orthorhombic UFe5Sn (Pnma) was studied in r2SCAN, where its distance to the convex hull equals 55 meV per atom, its cohesive energy of the solid equals 4.59 eV atom⁻¹, its DOS at EF equals 0.66 per eV per atom, its bare Sommerfeld coefficient equals 10.92 mJ/(mol K²), its density ρ equals 9.83 g/cm³ and its ΔHf (incl. SOC) equals -0.021 eV atom⁻¹.
orthorhombic TiSiO4 (Cmcm) was studied in a learned potential, harmonic, at constant volume, without any electrons' part, on a structure that the potential relaxed and DFT didn't, where its constant-volume heat capacity CV at 298 K (MLIP, harmonic approximation) equals 97.2 J/(mol K).
triclinic VN2F4 (P-1) was studied in PBEsol+DMFT, where its Sommerfeld parameter γ equals 20.272 mJ/(mol K²).
Within r2SCAN, harmonic, at constant volume, Mg3Ni20B6 (Fm-3m) is found to have a harmonic heat capacity CV at 298 K (r2SCAN) of 612 J/(mol K).
La4Ru2Au (Cc) was studied in r2SCAN, where its distance to the convex hull equals 35 meV per atom, its cohesive energy of the solid equals 4.97 eV atom⁻¹, its DOS at EF equals 0.61 per eV per atom, its bare Sommerfeld coefficient equals 10.08 mJ/(mol K²), its density ρ equals 8.32 g/cm³ and its ΔHf (incl. SOC) equals -0.436 eV atom⁻¹.
tetragonal La5In2Bi (I4/mcm) was studied in r2SCAN, where its distance to the convex hull equals 22 meV per atom, its cohesive energy of the solid equals 4.02 eV atom⁻¹, its DOS at EF equals 0.88 per eV per atom, its bare Sommerfeld coefficient equals 16.56 mJ/(mol K²), its density ρ equals 6.99 g/cm³ and its ΔHf (incl. SOC) equals -0.675 eV atom⁻¹.
monoclinic LiCe2Cl6 (P21/c) was studied in r2SCAN+U, where its distance to the convex hull equals 0.0 meV per atom, its DOS at EF equals 1.10 per eV per atom, its bare Sommerfeld coefficient equals 23.22 mJ/(mol K²) and its density ρ equals 3.74 g/cm³.
Within r2SCAN, orthorhombic YPd7Zn5 (Imm2) is found to have a distance to the convex hull of 86 meV per atom, a cohesive energy of the solid of 3.68 eV atom⁻¹, a DOS at EF of 0.30 per eV per atom, a bare Sommerfeld coefficient of 9.2 mJ/(mol K²) and a density ρ of 9.68 g/cm³.
Sm3FeAlS7 (P63) was studied in r2SCAN, where its phonon contribution to the entropy (T = 50 K) equals 38 J/(mol K), its phonon contribution to the entropy (T = 100 K) equals 119 J/(mol K), its phonon contribution to the entropy (T = 200 K) equals 263 J/(mol K), its phonon contribution to the entropy (T = 298 K) equals 367 J/(mol K), its phonon contribution to the entropy (T = 600 K) equals 565 J/(mol K) and its phonon contribution to the entropy (T = 1000 K) equals 715 J/(mol K).
orthorhombic CuAg2Au2Zn (Pmc21) was studied in r2SCAN, where its distance to the convex hull equals 20 meV per atom, its cohesive energy of the solid equals 3.09 eV atom⁻¹, its DOS at EF equals 0.23 per eV per atom, its bare Sommerfeld coefficient equals 3.18 mJ/(mol K²), its density ρ equals 12.89 g/cm³ and its ΔHf (incl. SOC) equals -0.100 eV atom⁻¹.
Zn3Cr3O8 (R-3m) was studied in r2SCAN, quasi-harmonic to first order, at constant pressure, with the electrons' part, if any, where its r2SCAN-calculated heat capacity Cp at 300 K equals 272 J/(mol K).
tetragonal CaRh2GaSi (P4/nmm) was studied in r2SCAN, where its distance to the convex hull equals 0.0 meV per atom, its cohesive energy of the solid equals 5.03 eV atom⁻¹, its DOS at EF equals 0.34 per eV per atom, its bare Sommerfeld coefficient equals 3.95 mJ/(mol K²) and its density ρ equals 6.67 g/cm³.
hexagonal TiAu3Al2 (P63/mmc) was studied in r2SCAN, where its distance to the convex hull equals 88 meV per atom, its cohesive energy of the solid equals 4.09 eV atom⁻¹, its DOS at EF equals 0.47 per eV per atom, its bare Sommerfeld coefficient equals 6.72 mJ/(mol K²), its density ρ equals 11.47 g/cm³ and its ΔHf (incl. SOC) equals -0.428 eV atom⁻¹.
Within r2SCAN, monoclinic Ti6NbMn2 (C2/m) is found to have a distance to the convex hull of 28 meV per atom, a cohesive energy of the solid of 4.58 eV atom⁻¹, a DOS at EF of 1.05 per eV per atom, a bare Sommerfeld coefficient of 22.23 mJ/(mol K²) and a density ρ of 5.84 g/cm³.
Within r2SCAN, orthorhombic Ba2Fe4AsP3 (Amm2) is found to have a distance to the convex hull of 5 meV per atom, a cohesive energy of the solid of 4.35 eV atom⁻¹, a DOS at EF of 0.11 per eV per atom, a bare Sommerfeld coefficient of 2.7 mJ/(mol K²) and a density ρ of 5.56 g/cm³.
monoclinic MnNiSb6 (C2/m) was studied in r2SCAN, where its distance to the convex hull equals 42 meV per atom, its cohesive energy of the solid equals 2.99 eV atom⁻¹, its DOS at EF equals 0.44 per eV per atom, its bare Sommerfeld coefficient equals 8.40 mJ/(mol K²), its density ρ equals 6.86 g/cm³ and its ΔHf (incl. SOC) equals -0.098 eV atom⁻¹.
hexagonal ScCuIn (P-62m) was studied in r2SCAN, where its distance to the convex hull equals 0.0 meV per atom, its cohesive energy of the solid equals 3.87 eV atom⁻¹, its DOS at EF equals 0.33 per eV per atom, its bare Sommerfeld coefficient equals 2.31 mJ/(mol K²) and its density ρ equals 6.71 g/cm³.
trigonal FeNi2Pd6 (P-3) was studied in r2SCAN, where its distance to the convex hull equals 69 meV per atom, its cohesive energy of the solid equals 4.32 eV atom⁻¹, its DOS at EF equals 0.67 per eV per atom, its bare Sommerfeld coefficient equals 14.22 mJ/(mol K²) and its density ρ equals 10.74 g/cm³.
Within r2SCAN, orthorhombic Ti2NbMo (Cmcm) is found to have a distance to the convex hull of 41 meV per atom, a cohesive energy of the solid of 5.39 eV atom⁻¹, a DOS at EF of 1.15 per eV per atom, a bare Sommerfeld coefficient of 10.84 mJ/(mol K²) and a density ρ of 7.06 g/cm³.
rhombohedral Sc4RhPd2Au (R-3m) was studied in r2SCAN, where its distance to the convex hull equals 14 meV per atom, its cohesive energy of the solid equals 5.07 eV atom⁻¹, its DOS at EF equals 0.59 per eV per atom, its bare Sommerfeld coefficient equals 11.20 mJ/(mol K²), its density ρ equals 8.01 g/cm³ and its ΔHf (incl. SOC) equals -0.930 eV atom⁻¹.
rhombohedral VWO2 (R-3m) was studied in PBEsol+DMFT, where its Sommerfeld parameter γ equals 10.392 mJ/(mol K²).
Within r2SCAN, tetragonal PdAg2Au9 (P4/mmm) is found to have a distance to the convex hull of 0.0 meV per atom, a cohesive energy of the solid of 3.46 eV atom⁻¹, a DOS at EF of 0.24 per eV per atom, a bare Sommerfeld coefficient of 6.7 mJ/(mol K²), a density ρ of 16.82 g/cm³ and a ΔHf (incl. SOC) of -0.073 eV atom⁻¹.
Within r2SCAN+rVV10, trigonal P (P-3m1) is found to have a heat capacity at constant volume (50 K) of 4.0 J/(mol K), a heat capacity at constant volume (100 K) of 9.6 J/(mol K), a heat capacity at constant volume (200 K) of 17.3 J/(mol K), a heat capacity at constant volume (298 K) of 20.8 J/(mol K), a heat capacity at constant volume (600 K) of 23.8 J/(mol K) and a heat capacity at constant volume (1000 K) of 24.5 J/(mol K). Measurements on P4 (white, I-43m) find a heat capacity of 94 J/(mol K) (298 K).
Within r2SCAN, tetragonal Pd7AlP2Te2 (I4/mmm) is found to have a distance to the convex hull of 52 meV per atom, a cohesive energy of the solid of 4.14 eV atom⁻¹, a DOS at EF of 0.27 per eV per atom, a bare Sommerfeld coefficient of 7.7 mJ/(mol K²), a density ρ of 8.38 g/cm³ and a ΔHf (incl. SOC) of -0.507 eV atom⁻¹.
orthorhombic MgTiAg4 (Cmmm) was studied in PBEsol+DMFT, where its Sommerfeld parameter γ equals 8.412 mJ/(mol K²).
hexagonal Nb4GaC2Sb (P-6m2) was studied in r2SCAN, where its distance to the convex hull equals 53 meV per atom, its cohesive energy of the solid equals 6.31 eV atom⁻¹, its DOS at EF equals 0.34 per eV per atom, its bare Sommerfeld coefficient equals 6.32 mJ/(mol K²), its density ρ equals 8.02 g/cm³ and its ΔHf (incl. SOC) equals -0.520 eV atom⁻¹.
Within r2SCAN, quasi-harmonic to first order, at constant pressure, with the electrons' part, if any, HfTa3O6 (R-3) is found to have a r2SCAN-calculated heat capacity Cp at 300 K of 195 J/(mol K).
cubic NiGe (F-43m) was studied in PBEsol+DMFT, where its Sommerfeld parameter γ equals 2.676 mJ/(mol K²).
Within r2SCAN, tetragonal CaRuPdGe2 (I-4m2) is found to have a distance to the convex hull of 0.0 meV per atom, a cohesive energy of the solid of 4.71 eV atom⁻¹, a DOS at EF of 0.30 per eV per atom, a bare Sommerfeld coefficient of 3.55 mJ/(mol K²) and a density ρ of 7.18 g/cm³.
rhombohedral Nb3C2 (R-3c) was studied in PBEsol+DMFT, where its Sommerfeld parameter γ equals 7.985 mJ/(mol K²).
Within PBEsol+DMFT, Nb2AuC (R-3m) (+0.5% biaxial strain in the (10-10) plane) is found to have a Sommerfeld parameter γ of 5.396 mJ/(mol K²).
Within PBEsol+DMFT, rhombohedral NiAg2Cu4 (R3m) is found to have a Sommerfeld parameter γ of 11.235 mJ/(mol K²).